DFT results

| compound | symmetry | system | theory | remark | result |
|---|---|---|---|---|---|
| tetragonal Li2NaBrI2 | I4/mmm | - | HSE | - | cell volume per atom 27.0 A^3/atom |
| tetragonal Ti2CN | P4/mmm | at T = 600 K | r²SCAN | - | cubic-to-harmonic force ratio in percent at classical thermal displacements 14; four-phonon scattering as a percentage of all scattering of heat-carrying phonons 6; percentage contribution of tunneling to thermal conductivity 1 |
| YGe on Ge(110) | - | - | r2SCAN with HSE06 band edges | - | electron Schottky barrier 0.52 eV; hole Schottky barrier 0.14 eV |
| monoclinic ZrRb3S3 | C2/m | - | r2SCAN+rVV10 | - | cell volume per atom 33.2 A^3/atom |
| orthorhombic Ni6CrTa | Pmm2 | - | r²SCAN | - | shear modulus 87.8 GPa; Young's modulus 232 GPa; Poisson's coefficient ν 0.32; ρ_calc 10.6 g/cm^3; bulk modulus −V(∂P/∂V) 218 GPa; universal anisotropy index A^U 0.32 |
| NaLiCaI4 | Imma | - | r2SCAN+rVV10 | - | I 5p electron count per atom (filled states) 5.7; centre of gravity of the occupied I 5p states with respect to the top of the valence band -1.21 eV |
| tetragonal In4PAsSb2 | I-42m | - | TASK | - | electron effective mass 0.03 m₀ |
| orthorhombic TaSr2NO3 | Immm | P = 8 GPa | r²SCAN | doubtful | electron effective mass 0.27 m₀ |
| tetragonal Zn2AuRh | P4/mmm | - | r²SCAN | - | optical reflectivity R at 450 nm 50 %; optical reflectivity R at 550 nm 48 %; optical reflectivity R at 633 nm 50 %; optical reflectivity R at 650 nm 51 % |
| monoclinic AuCaBr4 | P21/c | - | r2SCAN+rVV10 shifted to the HSE06 gap | - | long-wavelength refractive index 2.19; high-frequency dielectric constant 4.80; index of refraction at 589 nm 2.38; long-wavelength birefringence 0.292; Δn(589 nm) 0.208; threshold energy for direct absorption of 1 per micrometer 1.29 eV |
| Mo2C(010) on top of CaGe2O5(010) | - | - | r2SCAN+rVV10 | this method failed a lab check: work of separation | work of separation 2.25 J m⁻² |
| orthorhombic PtNa2Te2 | Cmc21 | - | Meep, on r2SCAN+rVV10 with the gap of HSE06 | - | wire-grid ER (365 nm) 21.4 dB; transmittance of the wire-grid polarizer at 365 nm 68 % |
| monoclinic In3Lu2P5 | Pm | - | r2SCAN+rVV10 | - | ρ_calc 5.97 g/cm^3; energy above the convex hull of competing phases 66 meV/atom; energy of cohesion 4.36 eV atom⁻¹; density of states at the Fermi energy 0.07 per eV per atom |
| P21/m Pt6Si5(001) on F-43m CdS(110) | - | - | r2SCAN+rVV10 | this method failed a lab check: work of separation | work of separation 1.19 J m⁻² |
| tetragonal Mg2Sr2Ba | P4/mbm | - | r²SCAN | - | cell volume per atom 41.2 A^3/atom |
| monoclinic SnCu2Na2S4 | C2/m | - | HSE | - | theoretical band-gap energy 0.48 eV |